compound; space group; theory; result
Zr2PtS6; P-31m; rev-vdW-DF2; volume of the unit cell (Z = 1) 194.9 Å³
hexagonal perovskite Ba5Nb4O15; -; HSE06; volume of the unit cell (24 atoms) 343.2 Å³
PdRhTiSe4; Cm; r2SCAN; "unit cell volume (14 atoms) 271.2 Å³; volume per atom 19.37 Å³"
Ge5C7; P3m1; GFN1-xTB (tight binding); "cell volume (Z = 1) 140.2 Å³; volume per atom 11.69 Å³"
Mg2SiS4; Pna21; r2SCAN; "volume of the unit cell 637.8 Å³; number of atoms in the cell 28"
CsTlF3; C2/m; r2SCAN+rVV10; "unit cell volume 424.4 Å³; number of atoms in the cell 20; volume per atom 21.22 Å³"
HfWN2; P4/mmm; SevenNet-l3i5 (machine-learned potential); "unit cell volume 44.57 Å³; number of atoms in the cell 4; volume per atom 11.14 Å³"
Rb2TeBrCl3I2; Cm; HSE06; unit cell volume (18 atoms) 699.9 Å³
Ge5Te4S; R3m; r2SCAN+D4; "cell volume V (hexagonal axes) 793.5 Å³; number of formula units Z 3; volume per atom 26.45 Å³"
CsRbNa2S2; P4mm; HSE06; "conventional cell volume (6 atoms) 176.4 Å³; volume per atom 29.40 Å³"
LaScO3 (lanthanum scandate); P63/mmc; r2SCAN+D3(BJ); "cell volume (Z = 2) 149.6 Å³; volume per atom 14.96 Å³"
NaGeSbO5; C2/c; r2SCAN; "unit cell volume 395.2 Å³; number of formula units Z 4"
KTmMgBr6; P-31c; r2SCAN+rVV10; "unit cell volume 590.8 Å³; number of atoms in the cell 18; volume per atom 32.82 Å³"
KAl5Sb4Te2; I-4m2; r2SCAN+rVV10; "cell volume V 732.5 Å³; number of atoms in the cell 24; volume per atom 30.52 Å³"
Zr4AuSnC2; P-6m2; r2SCAN; "cell volume 140.5 Å³; number of formula units Z 1; volume per atom 17.56 Å³"
EuSi2 (europium disilicide); I4/mmm; r2SCAN; volume of the conventional unit cell (6 atoms) 148.3 Å³
Ca2LaMn4O8; Amm2; PBE+U; "unit-cell volume 428.7 Å³; number of formula units Z 2"
KIn3Br4; Cmmm; r2SCAN+SOC; unit cell volume (16 atoms) 582.6 Å³
K2PbCuCl6; Fm-3m; SevenNet-0 (machine-learned potential); unit-cell volume (Z = 4) 1166 Å³
HfAg8; I4/mmm; r2SCAN-L; volume of the conventional unit cell (18 atoms) 325.6 Å³
Cu2MgIn2S5; Cm; HSE06; "unit cell volume 436.0 Å³; number of formula units Z 2"
PtGe3Ni2Si3; Amm2; r2SCAN; "unit cell volume 269.5 Å³; number of atoms in the cell 18"
FrCs3H4O4; Cm; PET-MAD-S 1.6 (machine-learned potential); cell volume V (24 atoms) 452.5 Å³
YScCu10; Pmmm; r2SCAN; "volume of the conventional unit cell 169.2 Å³; number of atoms in the cell 12"
Mn2Hf2Ta3O13; C2/m; PBE; cell volume V (Z = 2) 547.2 Å³
AlB2N2P; Cm; PBEsol; "unit cell volume 144.3 Å³; number of atoms in the cell 12; volume per atom 12.02 Å³"
Cr2SbTe; P-6m2; MACE-MPA-0 (machine-learned potential); unit cell volume (Z = 1) 89.40 Å³
Na2Ti3O7 (sodium trititanate); P21/m; r2SCAN; volume of the conventional unit cell (24 atoms) 289.4 Å³
Co4SbAs3S4; P1; MS1; "unit-cell volume (Z = 1) 179.1 Å³; volume per atom 14.93 Å³"
Mn2CoGe; F-43m; MS-PBEl; "cell volume V (Z = 4) 202.6 Å³; volume per atom 12.66 Å³"
CeCdCuO4; I4mm; r2SCAN; "volume of the conventional unit cell 175.5 Å³; number of atoms in the cell 14"
NbO2(OCN); Pc; rev-vdW-DF2; "unit cell volume (12 atoms) 180.4 Å³; volume per atom 15.03 Å³"